Calculated properties

According to r2SCAN shifted to the HSE06 gap, CuRhO2 (P6_3/mmc) has a calculated absorption onset relative to the band gap of 0.75 eV, a threshold energy for direct absorption of 10 per micrometer of 3.13 eV, an absorption coefficient at 589 nm from direct transitions of 0.00 per μm and a limiting efficiency of a 0.5-micrometre-thick solar cell based on the direct absorption spectrum of 3.2 %.

According to r2SCAN+rVV10, BaAuCrTe3 (P2_1/m) has a Cr quadrupolar coupling constant CQ (absolute value) of 3.60 MHz and a highest zero-field quadrupole resonance frequency of the Cr nuclei of 1.90 MHz.

According to HSE06 with spin–orbit coupling, the In0.125Al0.875As0.375P0.625/In0.1875Al0.8125As0.1875P0.8125 heterojunction, pseudomorphic on AlP(001) has a conduction band offset ΔEc (positive if lower in In0.125Al0.875As0.375P0.625) of 0.021 eV, a valence band offset ΔEv (positive if lower in In0.1875Al0.8125As0.1875P0.8125) of 0.137 eV, a calculated bandgap of In0.125Al0.875As0.375P0.625 of 1.829 eV and a calculated bandgap of In0.1875Al0.8125As0.1875P0.8125 of 1.987 eV.

According to r2SCAN, LaPd5Al2 (Immm) has a Drude plasma energy ħΩ_p of 4.23 eV, an rms Fermi velocity ⟨v_F²⟩^(1/2) of 4.94 ×10⁵ m/s, a ρ0 × λ of 15.2 ×10⁻¹⁶ Ω m², a lowest plasma frequency ωp of 3.55 eV, a plasma frequency along the direction where it is highest of 5.14 eV and a ρλ along the most favorable axis of 11.4 ×10⁻¹⁶ Ω m².

According to r2SCAN, FeCo2B (Pnma) (-1.2% (010) biaxial strain) has a longest center-to-vertex distance in the Fe coordination polyhedron of 2.124 Å and a (010) out-of-plane strain of 1.092 %.

At the r2SCAN with spin–orbit coupling level, tetragonal BiOI (P4/nmm) shows an intrinsic carrier density at 900 K of 2e+16 per cm³.

According to r2SCAN+U, CsCoCrF6 (C2/m) has a Co quadrupolar coupling constant CQ (absolute value) of 90.5 MHz and a highest zero-field quadrupole resonance frequency of the Co nuclei of 18.6 MHz.

According to r2SCAN+rVV10, AgMg2GaSe4 (I-42m) has a theoretical density of 4.46 g/cm3, a formation energy with respect to competing phases of 17 meV per atom and a cohesive energy (E_coh) of 3.56 eV atom⁻¹.